{"compound": "intermetallic Mn2NbGa", "space_group": "Fm-3m", "method": "r2SCAN", "energy above the ground-state hull [meV/atom]": 51, "atomisation energy per atom [eV/atom]": 4.13, "density of states at the Fermi level [per eV per atom]": 0.59, "bare electronic specific heat coefficient γ [mJ/(mol K²)]": 5.56, "density ρ [g/cc]": 7.55}
{"compound": "κ-Mo4Zr9O3", "method": "r2SCAN", "energy above the ground-state hull [meV/atom]": 0.0, "atomisation energy per atom [eV/atom]": 6.32, "density of states at the Fermi level [per eV per atom]": 0.62, "bare electronic specific heat coefficient γ [mJ/(mol K²)]": 23.4, "density ρ [g/cc]": 7.55}
{"compound": "Ti2SnN", "space_group": "P63/mmc", "system": "-1% biaxial strain in the (0001) plane", "method": "PBEsol+DMFT", "electronic specific heat coefficient [mJ/(mol K²)]": 10.416}
{"compound": "intermetallic Sr2Ag3ZnGa4", "space_group": "P-4m2", "method": "r2SCAN", "energy above the ground-state hull [meV/atom]": 51, "atomisation energy per atom [eV/atom]": 2.83, "density of states at the Fermi level [per eV per atom]": 0.42, "bare electronic specific heat coefficient γ [mJ/(mol K²)]": 9.9, "density ρ [g/cc]": 6.52}
{"compound": "HoAsS", "space_group": "Pnma", "method": "r2SCAN", "S_vib(50 K) [J/(mol K)]": 9.3, "S_vib(100 K) [J/(mol K)]": 32.4, "S_vib(200 K) [J/(mol K)]": 72.0, "S_vib(298 K) [J/(mol K)]": 99.0, "S_vib(600 K) [J/(mol K)]": 149.4, "S_vib(1000 K) [J/(mol K)]": 187.2}
{"compound": "intermetallic SrCaAuZn", "space_group": "Amm2", "method": "r2SCAN", "energy above the ground-state hull [meV/atom]": 33, "atomisation energy per atom [eV/atom]": 2.73, "density of states at the Fermi level [per eV per atom]": 0.61, "bare electronic specific heat coefficient γ [mJ/(mol K²)]": 5.72, "density ρ [g/cc]": 5.78, "formation enthalpy with spin-orbit coupling [eV/atom]": -0.545}
{"compound": "Ca3RhN3", "space_group": "P63/m", "method": "r2SCAN", "energy above the ground-state hull [meV/atom]": 53, "atomisation energy per atom [eV/atom]": 4.47, "density of states at the Fermi level [per eV per atom]": 0.53, "bare electronic specific heat coefficient γ [mJ/(mol K²)]": 8.68, "density ρ [g/cc]": 3.87}
{"compound": "intermetallic Sc11Pd4Au9", "space_group": "Cmmm", "method": "r2SCAN", "energy above the ground-state hull [meV/atom]": 23, "atomisation energy per atom [eV/atom]": 4.67, "density of states at the Fermi level [per eV per atom]": 0.61, "bare electronic specific heat coefficient γ [mJ/(mol K²)]": 34.8, "density ρ [g/cc]": 9.92, "formation enthalpy with spin-orbit coupling [eV/atom]": -0.879}
{"compound": "intermetallic ScNbPd2Sn2", "space_group": "Pmn2_1", "method": "r2SCAN", "S_vib(50 K) [J/(mol K)]": 17.4, "S_vib(100 K) [J/(mol K)]": 64.8, "S_vib(200 K) [J/(mol K)]": 146.4, "S_vib(298 K) [J/(mol K)]": 201.0, "S_vib(600 K) [J/(mol K)]": 303.0, "S_vib(1000 K) [J/(mol K)]": 378.6}
{"compound": "Ca2Ni3RhSi4", "space_group": "P-4m2", "method": "r2SCAN", "energy above the ground-state hull [meV/atom]": 23, "atomisation energy per atom [eV/atom]": 4.95, "density of states at the Fermi level [per eV per atom]": 0.38, "bare electronic specific heat coefficient γ [mJ/(mol K²)]": 8.8, "density ρ [g/cc]": 5.15}
{"compound": "palladium bismuth selenide (Pd8Bi2Se)", "space_group": "C2/m", "method": "r2SCAN", "energy above the ground-state hull [meV/atom]": 58, "atomisation energy per atom [eV/atom]": 3.82, "density of states at the Fermi level [per eV per atom]": 0.40, "bare electronic specific heat coefficient γ [mJ/(mol K²)]": 10.4, "density ρ [g/cc]": 11.78, "formation enthalpy with spin-orbit coupling [eV/atom]": -0.158}
{"compound": "alpha-rhombohedral B", "system": "pressurized to 10 GPa", "method": "r2SCAN", "entropy at 298.15 K [J/(mol K)]": 4.790, "experiment": "B (phase not stated) at ambient pressure: standard entropy = 1.403 cal/(mol K) (298 K, crystalline boron)"}
{"compound": "a-B0.6N0.4:H (35 at.% H, 2.630 g/cc)", "method": "r²SCAN+rVV10", "remark": "a learned potential made the glass; the glass is under strong stress", "lattice vibrational entropy at room temperature [k_B per atom]": 0.503, "energy of zero-point motion [meV/atom]": 210}
{"compound": "K2Ag2GeS4", "space_group": "Fddd", "method": "r2SCAN", "molar heat capacity at constant volume at 50 K [J/(mol K)]": 90.9, "molar heat capacity at constant volume at 100 K [J/(mol K)]": 146.7, "molar heat capacity at constant volume at 200 K [J/(mol K)]": 193.5, "molar heat capacity at constant volume at 298 K [J/(mol K)]": 208.8, "molar heat capacity at constant volume at 600 K [J/(mol K)]": 220.5, "molar heat capacity at constant volume at 1000 K [J/(mol K)]": 223.2}
{"compound": "yttrium rhodium zinc silicide (Y3Rh9Zn3Si2)", "space_group": "P-62m", "method": "r2SCAN", "energy above the ground-state hull [meV/atom]": 5, "atomisation energy per atom [eV/atom]": 5.23, "density of states at the Fermi level [per eV per atom]": 0.35, "bare electronic specific heat coefficient γ [mJ/(mol K²)]": 13.9, "density ρ [g/cc]": 9.03}
{"compound": "silver palladium selenide (AgPdSe4)", "space_group": "P2/c", "method": "r2SCAN", "energy above the ground-state hull [meV/atom]": 55, "atomisation energy per atom [eV/atom]": 3.00, "density of states at the Fermi level [per eV per atom]": 0.69, "bare electronic specific heat coefficient γ [mJ/(mol K²)]": 9.84, "density ρ [g/cc]": 6.51}
{"compound": "HfZrAs2S2", "space_group": "Imm2", "method": "r2SCAN", "energy above the ground-state hull [meV/atom]": 3, "atomisation energy per atom [eV/atom]": 5.33, "density of states at the Fermi level [per eV per atom]": 0.18, "bare electronic specific heat coefficient γ [mJ/(mol K²)]": 2.58, "density ρ [g/cc]": 7.00, "formation enthalpy with spin-orbit coupling [eV/atom]": -1.377}
{"compound": "GeNb2O7", "space_group": "Pnma", "method": "PET-MAD, harmonic, at constant volume, on a structure that the potential relaxed and DFT didn't", "harmonic phonon heat capacity at 298 K calculated with a machine-learned potential [J/(mol K)]": 185}
{"compound": "intermetallic Y2Pd2Zn15", "space_group": "R-3m", "method": "r2SCAN", "energy above the ground-state hull [meV/atom]": 6, "atomisation energy per atom [eV/atom]": 2.40, "density of states at the Fermi level [per eV per atom]": 0.36, "bare electronic specific heat coefficient γ [mJ/(mol K²)]": 16.0, "density ρ [g/cc]": 7.73}
{"compound": "SrMo2O12As2", "space_group": "P2_1/c", "method": "r2SCAN", "S_vib(50 K) [J/(mol K)]": 29, "S_vib(100 K) [J/(mol K)]": 95, "S_vib(200 K) [J/(mol K)]": 228, "S_vib(298 K) [J/(mol K)]": 338, "S_vib(600 K) [J/(mol K)]": 581, "S_vib(1000 K) [J/(mol K)]": 784}
{"compound": "calcium palladium nickel phosphide (CaPdNiP2)", "space_group": "I-4m2", "system": "uniaxial strain ε = +1.2% along [001]", "method": "PBEsol+DMFT", "electronic specific heat coefficient [mJ/(mol K²)]": 6.095}
{"compound": "intermetallic Pd3Cu4Au4", "space_group": "Immm", "method": "r2SCAN", "energy above the ground-state hull [meV/atom]": 38, "atomisation energy per atom [eV/atom]": 3.87, "density of states at the Fermi level [per eV per atom]": 0.32, "bare electronic specific heat coefficient γ [mJ/(mol K²)]": 8.2, "density ρ [g/cc]": 13.98, "formation enthalpy with spin-orbit coupling [eV/atom]": -0.102}
{"compound": "intermetallic SrMgRhZn2", "space_group": "P4/mmm", "method": "r2SCAN", "energy above the ground-state hull [meV/atom]": 87, "atomisation energy per atom [eV/atom]": 2.68, "density of states at the Fermi level [per eV per atom]": 0.40, "bare electronic specific heat coefficient γ [mJ/(mol K²)]": 4.70, "density ρ [g/cc]": 5.01}
{"compound": "cubic double perovskite WMgBa2O6", "method": "PBEsol", "softest optical mode frequency at q = 0 (negative if unstable) [1/cm]": 117.5, "average linear thermal expansion coefficient at room temperature [×10⁻⁶ K⁻¹]": 10.31, "macroscopic Grüneisen parameter at room temperature": 1.667, "Cp (300 K) [J/(mol K)]": 202.7, "entropy at 298.15 K [J/(mol K)]": 224.2, "experiment": "linear thermal expansion coefficient = 12 10⁻⁶/K (cubic perovskite, 298 to 1473 K)"}